Computed values

We ran r²SCAN on Ca2BiGaO6 in P21/c, monoclinic and found that its shear modulus is 74.9 GPa, its Young's modulus is 193 GPa, its Poisson ratio is 0.29, its density is 6.21 g/cm³, its hydrostatic bulk modulus is 153 GPa and its universal anisotropy index is 0.15.
When TiIn6 in Fm-3m, cubic is calculated with DFT-LDA, the density of states within about 0.2 eV of the Fermi level is 0.604 states/eV per atom.
When RbGaTe2 in I-42d, tetragonal is calculated with HSE06+D3, the calculated band gap is 2.11 eV.
When AgSe2O5 in C2/c, monoclinic is calculated with rev-vdW-DF2, the volume is 15.1 Å³/atom.
When AuSbTeO6 in P-31c, trigonal is calculated with r²SCAN, the states at the Fermi level is 0.12 per eV per atom.
When La4NSe2S in P2/m is calculated with r2SCAN+rVV10, the elastic constant (C46) is 23.9 GPa.
We ran r2SCAN with hybrid band edges on Ba0.5Ta0.5O1.27N0.32 in contact with 4H-SiC (remark: a learned potential made the glass) and found that its hole barrier is 1.412 eV.
We ran r²SCAN on Ca3MgCu2 in C2/m and found that its formation energy is -0.06 eV/atom.
We ran HSE06+BSE on NaCaIrH6 in I-4m2 and found that its refractive index at 589 nm with excitons is 2.149.
We ran r²SCAN on a v_Nb[0] center in CrSi2-type niobium digermanide (Nb-rich growth conditions) and found that its formation energy is 2.81 eV.
When CaScPd6 in P4/mmm, tetragonal is calculated with r²SCAN, the colour CIELAB (L*) is 78, the colour CIELAB (a*) is -5, the colour CIELAB (b*) is -5 and the colour CIELAB (C*) is 7.
When the (001) Sc6Rh5Ge surface in Immm, orthorhombic (d_slab = 6.8 Å) is calculated with DFT-LDA, the work function is 3.66 eV.
When Sc8C3OSe4 in R-3m is calculated with r²SCAN, the states at the Fermi level per eV per atom of its element (Sc 3d) is 0.52, the states at the Fermi level per eV per atom of its element (C 2p) is 0.049, the states at the Fermi level per eV per atom of its element (O 2p) is 0.028 and the states at the Fermi level per eV per atom of its element (Se 4p) is 0.055.
We ran r²SCAN on TiMoAs4 in Cm, monoclinic and found that its plasma frequency is 0.60 eV, its rms Fermi velocity is 2.55 ×10⁵ m/s, its resistivity times mean free path is 393 ×10⁻¹⁶ Ω m², its lowest plasma frequency is 0.37 eV, its highest plasma frequency is 0.78 eV and its resistivity times mean free path along best axis is 272 ×10⁻¹⁶ Ω m².
When ZrCo2BSi in I4mm, tetragonal is calculated with LDA (VWN), the density of states within about 0.2 eV of the Fermi level is 0.538 states/eV per atom.
We ran r²SCAN on LiNbO2 in P63/mmc and found that its electrons per atom (filled shells, Nb 4d) is 3.3, its band centre from the valence band top (filled shells, Nb 4d) is -3.83 eV, its electrons per atom (filled shells, O 2p) is 5.0 and its band centre from the valence band top (filled shells, O 2p) is -5.64 eV.